DFT results

compound  symmetry  method  result
BaNb4O6(001)/cubic tantalum nitride (100) stack, fit 2  -  r²SCAN+rVV10  work of separation 1.42 J/m²; shortest distance across 2.22 Å; contact potential -0.0274 eV
rhombohedral Cs2K2BeAs2  R-3m  r²SCAN+rVV10  distance to the next valence band 0.14 eV
β-cadmium indium selenide  I-4  r²SCAN+rVV10 shifted to the HSE06 gap  refractive index at long wavelengths 2.58; electronic permittivity 6.67; refractive index at 589 nm 2.91; birefringence at long wavelengths 0.015; birefringence at 589 nm 0.019; onset of direct absorption at 1 per μm 1.89 eV
Mg2Cd3S3Se2  R3m  TPSS  calculated smallest direct gap 1.177 eV
Sr2Zn2Si  C2/m  r²SCAN  electrons per atom (filled shells, Zn 3d) 10; band centre from the Fermi level (filled shells, Zn 3d) -7.36 eV; electrons per atom (filled shells, Si 3p) 4.3; band centre from the Fermi level (filled shells, Si 3p) -2.01 eV
CaRhIn  Pnma  r²SCAN  mean Bader basin volume (Ca) 14.1 Å³; mean Bader basin volume (Rh) 28.0 Å³; mean Bader basin volume (In) 23.3 Å³
tetragonal InGa6As7  I-4m2  GGA-PBEsol  elastic Debye temperature 314.8 K
monoclinic KGaTe2  C2/c  r²SCAN+rVV10  volume 35.1 Å³/atom